Q: What does DFT-PBEsol give for InGa2B2P5 (space group I-4m2)?
A: The volume of the unit cell is 344.0 Å³ and the number of atoms in the cell is 20.

Q: What does MACE-MPA-0 (a learned potential that was trained on PBE), at its own relaxed structure and not DFT's give for B2 ScIr (space group Pm-3m)?
A: The volume of the unit cell (2 atoms) is 33.56 Å³.

Task: estimate the DFT-PBEsol result for SiGe5N8 (space group Pm).
Answer: volume of the unit cell (14 atoms) 170.8 Å³ and volume per atom 12.20 Å³

Task: estimate the DFT-r2SCAN result for Na4CaTeI4 (space group I4/mmm).
Answer: volume of the unit cell 665.4 Å³ and number of formula units Z 2

Q: What does GFN1-xTB (tight binding) give for LiBi8InTe14 (space group P2/m)?
A: The volume of the unit cell is 692.6 Å³, the number of atoms in the cell is 24 and the volume per atom is 28.86 Å³.

Task: estimate the SevenNet-l3i5 (machine-learned potential) result for SnSrTi2O6 (space group P4mm).
Answer: volume of the unit cell (10 atoms) 136.1 Å³

Task: estimate the DFT-r2SCAN result for Ta3Pt4C (space group P-1).
Answer: volume of the unit cell 952.3 Å³ and number of formula units Z 8

Q: What does DFT-PBEsol give for TiO (space group P-6m2)?
A: The volume of the unit cell is 18.87 Å³ and the number of atoms in the cell is 2.